First-principles data

## rutile HfO$_{2}$
PBEsol results
total (electronic + ionic) dielectric constant: 26
lab value: HfO2 (phase not stated): static permittivity 25 (gate dielectric)

## ordered W$_{0.2}$Mo$_{0.8}$Te$_{0.8}$Se$_{1.2}$ in Cm
PBEsol results
total (electronic + ionic) dielectric constant: 15

## ordered Ba$_{0.5}$Sr$_{0.5}$Hf$_{0.5}$Ti$_{0.5}$O$_{3}$ in F-43m
PBE results
total (electronic + ionic) dielectric constant: 135

## SnHgKF$_{6}$ in P1
r2SCAN results
total (electronic + ionic) dielectric constant: 6

## Al2PAs in R3m, -1.2% biaxial strain in the (0001) plane
PBE results
total (electronic + ionic) dielectric constant: 11

## CdIn2Se4 in P-42m, +4.5% shear strain between [110] and [001]
PBEsol results
remark: doubtful
total (electronic + ionic) dielectric constant: 12

## KNaLuF5 in C2221
r²SCAN+rVV10 results
total (electronic + ionic) dielectric constant: 8

## Tl2CdSnSe4 in I-42m
r2SCAN results
total (electronic + ionic) dielectric constant: 30